Simulation summary

With DFT (LDA), we obtain for NbBiTe4 in P-6m2 a conventional cell volume of 169.8 Å³, a number of formula units Z of 1 and a volume per atom of 28.30 Å³.
With DFT (LDA), we obtain for ReWS2Te2 in P-6m2 a conventional cell volume of 122.1 Å³ and a number of formula units Z of 1.
With DFT-HSE06, we obtain for MoWTaHf in Cmm2 a conventional cell volume (8 atoms) of 139.3 Å³.
With SCAN, we obtain for zinc-blende gallium arsenide a conventional cell volume of 182.5 Å³ and a number of formula units Z of 4.
Calculations on Y2Pt2Cd in C2/m with DFT-HSE06 yield a conventional cell volume (Z = 2) of 217.8 Å³.
Calculations on ordered Cd0.75Zn0.25Te in P3m1 with DFT-r2SCAN yield a conventional cell volume of 268.6 Å³, a number of atoms in the cell of 8 and a volume per atom of 33.58 Å³.
Calculations on In2Pt8Te in P4/mmm with MACE-MPA-0 (machine-learned potential) yield a conventional cell volume (11 atoms) of 192.6 Å³.
Calculations on In4Pd in Ccce with DFT-PBE yield a conventional cell volume (Z = 4) of 492.4 Å³.